r2SCAN meta-GGA gives Ba2SrMgTa2O9 in P-3m1, no. 164 a conventional cell volume of 201.3 Å³ and a number of formula units Z of 1.
r2SCAN meta-GGA gives Ta2MnCoIr2Zn2 in P-4m2, no. 115 a unit cell volume of 115.6 Å³ and a number of formula units Z of 1.
r2SCAN meta-GGA gives YAgS2 in C2, no. 5 a unit cell volume (8 atoms) of 177.8 Å³.
r2SCAN meta-GGA gives K2MnH4 in Pnma, no. 62 a unit-cell volume of 493.1 Å³, a number of formula units Z of 4 and a volume per atom of 17.61 Å³.
r2SCAN meta-GGA gives Gd2Mg2O5 in P-1, no. 2 a cell volume V of 474.8 Å³ and a number of atoms in the cell of 36.
PET-MAD-S 1.6 (machine-learned potential) gives Ti2ZrC3 in P-3m1, no. 164 a unit-cell volume of 67.29 Å³ and a number of formula units Z of 1.
EAM (force field) predicts that Pd5Co3Ni2 in Cmmm, no. 65 has a unit cell volume (20 atoms) of 263.2 Å³ and a volume per atom of 13.16 Å³.
rVV10 predicts that Ta3Nb2CN4 in P3m1, no. 156 has a cell volume V (10 atoms) of 113.1 Å³ and a volume per atom of 11.31 Å³.
MS2 gives InAlPAs in P3m1, no. 156 a cell volume V of 96.31 Å³ and a number of formula units Z of 1.
r2SCAN meta-GGA predicts that SrTa2O6 in C2/m has a volume of the unit cell of 266.0 Å³ and a number of atoms in the cell of 18.
DFT (PBEsol) predicts that HfZrCo2Cu2Zn2 in P-4m2 has a unit cell volume of 110.2 Å³, a number of formula units Z of 1 and a volume per atom of 13.77 Å³.
PET-MAD-S 1.6 (machine-learned potential) gives Ta2WCN2 in P-6m2, no. 187 a unit-cell volume of 64.95 Å³ and a number of formula units Z of 1.
rVV10 predicts that TiSnPtSe6 in Cm, no. 8 has a unit cell volume of 430.8 Å³ and a number of formula units Z of 2.
DFT (PBEsol) predicts that CuRuAl2 in P4/mmm has a volume of the unit cell of 156.7 Å³ and a number of formula units Z of 3.
r2SCAN meta-GGA predicts that Cu2SiSe3 in Imm2, no. 44 has a volume of the conventional unit cell of 248.9 Å³ and a number of atoms in the cell of 12.
r2SCAN meta-GGA gives LiCaP in P63/mmc, no. 194 a unit cell volume of 115.4 Å³ and a number of atoms in the cell of 6.
r2SCAN meta-GGA predicts that ReRu3Si2 in P4/mmm, no. 123 has a unit cell volume of 77.34 Å³ and a number of formula units Z of 1.
DFT (PBE) gives CaAl2PbSi in P3m1, no. 156 a volume of the unit cell of 122.3 Å³ and a number of atoms in the cell of 5.
r2SCAN meta-GGA predicts that Ag2Cr3TaS8 in Pmna, no. 53 has a unit-cell volume of 539.8 Å³ and a number of formula units Z of 2.
HSE06 hybrid DFT gives BaCaPb in F-43m, no. 216 a conventional cell volume of 529.8 Å³ and a number of formula units Z of 4.
TM gives NbMo3 in P4/mmm, no. 123 a cell volume V (Z = 1) of 64.35 Å³.
r2SCAN meta-GGA predicts that Ni2AgAl4 in I4mm has a unit cell volume of 191.7 Å³, a number of formula units Z of 2 and a volume per atom of 13.69 Å³.
r2SCAN+rVV10 predicts that Tl2TeCl6 in P21/c, no. 14 has a unit-cell volume (Z = 2) of 504.9 Å³.
HSE06 hybrid DFT predicts that VRuGa in P63/mmc, no. 194 has a cell volume V (Z = 2) of 80.75 Å³.
SevenNet-0 (machine-learned potential) gives Au5Cu3Ni in Fmm2, no. 42 a volume of the unit cell (Z = 4) of 551.1 Å³.
r2SCAN meta-GGA gives Rh2NbIn in Fm-3m, no. 225 a conventional cell volume (Z = 4) of 260.2 Å³.
r2SCAN meta-GGA gives KLiIn2Se4 in I-4, no. 82 a cell volume (16 atoms) of 475.7 Å³.
PET-OMAD-S (machine-learned potential) predicts that MgZnCdSe2Te in Cm, no. 8 has a unit-cell volume of 660.0 Å³ and a number of formula units Z of 4.
r2SCAN meta-GGA predicts that zinc-blende magnesium telluride has a unit cell volume (8 atoms) of 270.5 Å³.
SevenNet-l3i5 (machine-learned potential) gives RuNiGe2Si2 in R-3m a cell volume (hexagonal axes, Z = 3) of 273.8 Å³.
r2SCAN meta-GGA predicts that calcium selenate in Cmce, no. 64 has a volume of the conventional unit cell (48 atoms) of 661.9 Å³.
rev-vdW-DF2 gives Sn4Se5Te3 in P3m1 a unit cell volume of 330.4 Å³ and a number of formula units Z of 1.